| Compound | Space group | Method | Result |
|---|---|---|---|
| CuScTe5Y2 | #36 | r2SCAN+rVV10 | nearest-neighbour Cu–Te distance 2.54 angstrom; nearest-neighbour Sc–Te distance 2.77 angstrom; nearest-neighbour Y–Te distance 3.12 angstrom |
| Mn3MoTi2 | #123 | r²SCAN | nearest-neighbour Mo–Mn distance 2.55 angstrom; nearest-neighbour Ti–Mn distance 2.58 angstrom |
| BaGaGe2Mg | #119 | r²SCAN | nearest-neighbour Ga–Ge distance 2.72 angstrom; nearest-neighbour Mg–Ge distance 2.72 angstrom; nearest-neighbour Ba–Ge distance 3.46 angstrom |
| Al3Hf3IrPd2 | #189 | r²SCAN | nearest-neighbour Ir–Al distance 2.55 angstrom; nearest-neighbour Pd–Al distance 2.65 angstrom; nearest-neighbour Hf–Ir distance 2.80 angstrom |
| AgSn3Zr5 | #193 | r²SCAN | nearest-neighbour Zr–Ag distance 2.89 angstrom; nearest-neighbour Zr–Sn distance 2.96 angstrom; closest Zr–Zr contact distance 2.96 angstrom |
| AuRh2S4 | #227 | r²SCAN | nearest-neighbour Rh–S distance 2.37 angstrom; nearest-neighbour Au–S distance 2.43 angstrom |
| Al3Ge4Sr2 | #64 | r²SCAN | nearest-neighbour Al–Ge distance 2.54 angstrom; nearest-neighbour Sr–Ge distance 3.16 angstrom |
| LaSi8Sr3 | #115 | r²SCAN | closest Si–Si contact distance 2.29 angstrom; nearest-neighbour La–Si distance 3.16 angstrom; nearest-neighbour Sr–Si distance 3.17 angstrom |